Calculated properties

| Formula | Space group | Method | Remark | Result |
|---|---|---|---|---|
| MgCoB | P4/nmm | PET-OMat-S (machine-learned potential) | - | energy of formation -0.20 eV/atom |
| Pnma Ni2Ge(001) on P3121 GaPO4(10-10) | - | r2SCAN+rVV10 | this method failed a lab check: work of separation | work of separation 1.07 J/m² |